Within r2SCAN+rVV10, molybdenum difluoride dioxide (MoO₂F₂) (space group No. 63) is found to have a vibrational entropy S_vib at T = 50 K of 8.0 J/(mol K), a vibrational entropy S_vib at T = 100 K of 28.5 J/(mol K), a vibrational entropy S_vib at T = 200 K of 70.5 J/(mol K), a vibrational entropy S_vib at T = 298 K of 104.0 J/(mol K), a vibrational entropy S_vib at T = 600 K of 177.0 J/(mol K) and a vibrational entropy S_vib at T = 1000 K of 237.0 J/(mol K).
Within r2SCAN+DMFT at 600 K with a fixed double counting, AlTi₄N₂ (space group No. 63) is found to have a share of the density of states projected onto magnetic ions at the poorer gap edge in dynamical mean-field theory (0 if there is no gap or a wide band sets it) of 0.00 % and an electronic heat capacity coefficient by DMFT of 9.1 mJ/(mol K²).
Within r2SCAN meta-GGA, Sn₂IrNiMg₂Li₂ (space group No. 115) is found to have an energy above the hull (EAH) of 4 meV/atom, an energy of cohesion of 3.52 eV per atom, a total DOS at the Fermi energy of 0.36 per eV per atom, an unrenormalised electronic heat capacity coefficient of 6.80 mJ/(mol K²), a mass density of 7.24 g/cc and a ΔEf with SOC of -0.401 eV per atom.
Ga₂Pr (space group No. 191) was studied in r2SCAN meta-GGA, where its energy above the hull (EAH) equals 0.0 meV/atom, its total DOS at the Fermi energy equals 0.41 per eV per atom, its unrenormalised electronic heat capacity coefficient equals 2.91 mJ/(mol K²) and its mass density equals 6.77 g/cc.